DFT results

HSE06 hybrid DFT predicts that Zn substituting for Cu in Cu2CdSiS4 (Pmn21) (1 in 8) has a calculated widest band gap in the vicinity of the Fermi level of 2.135 eV and a calculated occupied-unoccupied gap of 0.000 eV. Experiment gives undoped Cu2CdSiS4 (orthorhombic, Pmn21) a band gap of 2.45 eV.

r²SCAN+rVV10 with HSE06 band edges predicts that monoclinic HZO (001) [ferroelectric hafnia (100)] contacted by thorium mononitride (100) (remark: this method failed a lab check: a barrier's change between two metals on one substrate) has an electron Schottky barrier of 1.32 eV and a hole Schottky barrier of 4.40 eV.

r2SCAN meta-GGA gives non-crystalline Al0.65Si0.35O0.855N0.547 (remark: a learned potential made the glass) a DC dielectric constant of 8.20.

r2SCAN meta-GGA gives DyMoO4F (P21/c) (at 300 K) a lattice contribution to the thermal conductivity parallel to a of 2.5 W/(m·K), a lattice thermal conductivity along [010] of 2.2 W/(m·K) and a κ_L,c of 2.9 W/(m·K).

r2SCAN meta-GGA predicts that Zn2SnGeP4 (I-4, #82) (remark: signs depend on the cell's orientation) has an electronic contribution to the electro-optic coefficient r63 of 2.94 pm/V, an electronic contribution to the electro-optic coefficient r41 of 2.90 pm/V, an electronic contribution to the electro-optic coefficient r51 of 0.44 pm/V and an electronic contribution to the electro-optic coefficient r13 of 0.45 pm/V.

PET-OMat-S (machine-learned potential) gives Ag7Co3 (C2/m) a shear modulus (VRH average) of 30.11 GPa, a VRH-averaged elastic modulus E of 82.26 GPa, a Voigt-Reuss-Hill Poisson ratio ν_VRH of 0.366, a polycrystalline longitudinal elastic wave velocity v_l of 3.815 km s⁻¹, a transverse elastic wave velocity in the polycrystal of 1.755 km s⁻¹ and a Debye characteristic temperature from elastic data of 234.5 K.

BEEF-vdW predicts that SrRh2GeP (I4mm, #107) (remark: doubtful: it relaxed to a cell whose proportions differ from the given one's by over 8%) has a DOS within ~0.2 eV of E_F of 0.441 states/eV per atom.

DFT (PBEsol) predicts that CuPtO3 (Cmmm, #65) (remark: doubtful: two programs disagree under PBEsol) has a heat of formation of -0.62 eV atom⁻¹.

r²SCAN+rVV10 predicts that RbAgHCl3 (C2/m, #12) has a shortest H–Cl bond length of 1.31 Å, a shortest Ag–Cl bond length of 2.34 Å and a shortest Rb–Cl bond length of 3.25 Å.

r2SCAN meta-GGA predicts that an iron–hafnium defect pair (Fe_{Ga}–Hf_{Ga}) in monoclinic Ga2O3 has a (+/0) thermodynamic transition level above the valence band edge of 2.63 eV.

r²SCAN+rVV10 gives La6Sn2SbSe3 (C2/m) a V/N of 31.9 A^3/atom.

r2SCAN meta-GGA predicts that ZrSc3Mo6Cr2 (R3m, #160) has a density ρ of 7.253 g cm⁻³, a mean NN distance of 2.765 Å, a cell parameter a of 5.306 Å, a unit cell dimension c of 25.52 Å and a mean distance between the scandium site and the 16 closest atoms of 3.126 Å.

r²SCAN+rVV10 gives TlBa6Ru4NbO18 (P-3m1, #164) a density ρ of 6.72 g cm⁻³, an E_hull (compound itself excluded from the hull) of 24 meV atom⁻¹ and a cohesive energy of 5.63 eV atom⁻¹.

r2SCAN meta-GGA gives BaPdSn3 (I4mm, #107) a temperature coefficient of resistance (TCR) at 300 K of 0.35 % per K, a 77 K resistivity of 4.1 μΩ cm, a 8 nm wire resistivity at 300 K along the best of three axes of 37 μΩ cm, a current-weighted carrier mean free path ℓ (300 K) of 11 nm, a transport relaxation time τ_tr (Drude model, 300 K) of 12 fs and an electronic thermal conductivity from the Wiedemann–Franz law at 300 K of 37 W/(m·K).

PET-OMat-S (machine-learned potential) predicts that the Y4CuIn (010) surface (P2_1/m, #11) (3.5-Å-thick slab) has a surface energy of 0.99 J m-2.

r2SCAN meta-GGA gives GeB3 (Imma, #74) an effective mass of electrons along the crystallographic b axis of 0.34 m0, an electron effective mass m_e* along the c direction of 0.73 m0 and a m_e*[100] of 1.6 m0.